Simulation summary

OsGe in P213 / GGA-PBEsol / unit cell volume: 116.4 Å³ / number of formula units Z: 4
Cu3SnP7 in P21/m / HSEsol / unit cell volume (22 atoms): 378.6 Å³ / volume per atom: 17.21 Å³
Tl2MoCl6 in I4/mmm / r²SCAN+U / unit cell volume (18 atoms): 489.8 Å³
KNa$_2$P in Fm$\bar{3}$m, No. 225 / r²SCAN / unit cell volume (Z = 4): 369.0 Å³
Mg$_3$GeO in Pm$\bar{3}$m, No. 221 / GGA-PBEsol / unit cell volume: 74.64 Å³ / number of formula units Z: 1
Ti$_5$Cu$_7$ in P$\bar{3}$m1, No. 164 / EAM (force field) / unit cell volume: 169.0 Å³ / number of atoms in the cell: 12
NaPbSb in P4/nmm / PET-OMat-S (machine-learned potential) / unit cell volume (6 atoms): 207.8 Å³
Ba$_3$Mg$_4$Zn$_2$Sb$_6$ in P31m, No. 157 / r²SCAN / unit cell volume: 470.7 Å³ / number of atoms in the cell: 15
CsCl-type rhodium aluminide / GGA-PBEsol / unit cell volume (2 atoms): 26.26 Å³
Hf2WSi2Ge in Cmmm / HSE / unit cell volume: 199.6 Å³ / number of formula units Z: 2 / volume per atom: 16.64 Å³
EuMg5Bi2Sb2 in P-3m1 / r²SCAN / unit cell volume: 287.1 Å³ / number of atoms in the cell: 10
γ-TiAl in P4/mmm / SCAN / unit cell volume (2 atoms): 32.28 Å³
orthorhombic tridymite (silica) in C222$_1$, No. 20 / GGA-PBE / unit cell volume (24 atoms): 355.6 Å³ / volume per atom: 14.81 Å³
ZrRhAl in Pnma, No. 62 / r²SCAN / unit cell volume (12 atoms): 206.2 Å³
RhCo in Imma, No. 74 / GGA-PBEsol / unit cell volume: 194.0 Å³ / number of atoms in the cell: 16
Mg4STeSe2 in Amm2 / GGA-PBEsol / unit cell volume: 429.6 Å³ / number of formula units Z: 2
Na2AlGaS4 in I-42m / SevenNet-l3i5+D3(BJ) (machine-learned potential) / unit cell volume: 306.3 Å³ / number of atoms in the cell: 16
TaVPt$_2$ in C2/m, No. 12 / r²SCAN / unit cell volume: 242.6 Å³ / number of formula units Z: 4 / volume per atom: 15.16 Å³
Sn$_2$Ge$_8$Se$_5$STe$_4$ in Amm2, No. 38 / PET-MAD-S 1.6 (machine-learned potential) / unit cell volume (40 atoms): 1028 Å³
Na$_{11}$O$_4$N in I4/m, No. 87 / r²SCAN / unit cell volume: 444.5 Å³ / number of formula units Z: 2
HfV in Pm$\bar{3}$m, No. 221 / GGA-PBEsol / unit cell volume (2 atoms): 34.76 Å³
Na2AlBS4 in C2/c / r²SCAN+rVV10 / unit cell volume: 1210 Å³ / number of atoms in the cell: 64
C18H12CuN6S4 in P-1 / r²SCAN+rVV10 / unit cell volume (41 atoms): 505.5 Å³
Ta$_6$WRu$_3$ in P2$_1$/m, No. 11 / r²SCAN / unit cell volume: 326.2 Å³ / number of formula units Z: 2 / volume per atom: 16.31 Å³
LaHIBr in R3m, No. 160 / r²SCAN+rVV10 / unit cell volume (hexagonal axes, 12 atoms): 332.2 Å³
BaSb$_2$ in P6/mmm, No. 191 / r²SCAN+D3(BJ) / unit cell volume (3 atoms): 108.1 Å³
YTaC$_2$ in R$\bar{3}$m, No. 166 / GGA-PBEsol / unit cell volume (hexagonal axes, Z = 3): 154.0 Å³
LaGaH$_6$ in R$\bar{3}$m, No. 166 / HSE / unit cell volume (hexagonal axes, Z = 3): 226.5 Å³
Mg$_3$La$_3$Zn$_2$Al in P$\bar{6}$2m, No. 189 / GGA-PBEsol / unit cell volume (Z = 1): 222.0 Å³
SrMgSn in Pnma, No. 62 / r²SCAN / unit cell volume: 355.3 Å³ / number of formula units Z: 4 / volume per atom: 29.61 Å³
CsRbCa2AsSb in P4mm / DFT-LDA / unit cell volume: 217.7 Å³ / number of formula units Z: 1
yttrium platinum antimonide in F$\bar{4}$3m, No. 216 / r²SCAN / unit cell volume: 285.5 Å³ / number of atoms in the cell: 12